First-principles data

With r2SCAN, we obtain for Sr2UTiS6 (C2/m) an energy above hull of 69 meV/atom, a cohesive energy of 5.08 eV/atom, a states at Fermi level of 0.21 per eV per atom, an unenhanced Sommerfeld coefficient of 5.0 mJ/(mol K²), a density of 4.51 g/cm³ and a formation energy with spin-orbit coupling of -1.938 eV/atom.